{"formula": "MgZr5In3", "sg": "P63/mcm, #193", "xc": "r²SCAN", "net magnetic moment [μB per formula unit]": 0.00}
{"formula": "B2 MnNi", "xc": "PBEsol+SOC", "magnetic moment per formula unit [μB]": 4.29}
{"formula": "SrPdAg4", "sg": "P-6m2, #187", "xc": "r²SCAN", "total spin moment [μB/formula unit]": 0.00}
{"formula": "Li3Se4", "sg": "C2/m", "xc": "r2SCAN+D4", "net moment [μB/formula unit]": 0.00}
{"formula": "NaFe3Zr2O9", "sg": "P-3c1, #165", "xc": "r²SCAN", "magnetic moment per formula unit [μB]": 0.00}
{"formula": "TbAs (terbium arsenide)", "sg": "Fm-3m, #225", "xc": "PW91", "remark": "other calculations of this phase find no net moment", "net magnetic moment [μB per formula unit]": 6.89}
{"formula": "ScPt4Al", "sg": "Pmn21, #31", "xc": "r²SCAN", "total magnetic moment per formula unit [μB]": 0.00}
{"formula": "YS2", "sg": "C2/m", "xc": "r²SCAN", "total magnetic moment per formula unit [μB]": 0.00}